First-principles data

formula, space group, case, theory, remark, magnetization M [Bohr magnetons per atom]
Ga2TiI8, C2/m, -, r2SCAN+U+rVV10, -, 0.00
ZnSr2SbO6, R-3, -, r2SCAN, -, 0.10
ScMnNa2Se4, P2/m, -, r2SCAN, -, 0.50
In4Eu, -, "(110) film, t ≈ 9 Å, outermost In atoms replaced with Mg", HSE06, -, 1.44
NbV3O10, P21, -, r2SCAN, -, 0.00
Ra2ScNpO6, Fm-3m, -, r2SCAN, -, 0.00
La3Pt4In7, C2/m, -, r2SCAN, -, 0.00
Na2CdTe2, Ibam, -, r2SCAN+rVV10, -, 0.00
FeLaBaO4, I4mm, "(100) surface, d_slab = 5.6 Å", PBEsol, -, 0.50
LiMg4CoF12, P21, -, r2SCAN, -, 0.00
PtFeTaTi, F-43m, in the unit cell of TiTaFeCo, BLYP, -, 0.29
CuLi3B3O7, P-1, -, r2SCAN, -, 0.00
GaFe3K4O8, Cc, -, PBE0, -, 0.00
Cu2Zr3Hf, P4/mmm, -, r2SCAN, -, 0.15
CrOCl (chromium(III) oxychloride), -, "sheet, ε_yy = +1%, other strain components zero, y in-plane and ⊥ shortest lattice vector", PBEsol, -, 1.00
CoNi2, P-3m1, "(0001) surface, 18.0 Å film", rVV10, -, 0.99
Be7ZnCd2Te10, P-4m2, -, r2SCAN+rVV10, -, 0.00
SnCoBa2, R3m, -, BEEF-vdW, -, 0.16
Ag4Li2Te3, P21/c, -, r2SCAN+D4, -, 0.00
V2TaS5Se, P3m1, -, BEEF-vdW, doubtful: it relaxed to a cell whose proportions differ from the given one's by over 8%, 0.22
Ti5TaFe6, Cmmm, -, r2SCAN, -, 0.10
Pd3Fe5Co2, P2/m, -, PBEsol, -, 1.83
MnAgOSe, P4/nmm, -, r2SCAN, -, 0.00
Cu2Sr3O4, Cmcm, -, r2SCAN, -, 0.00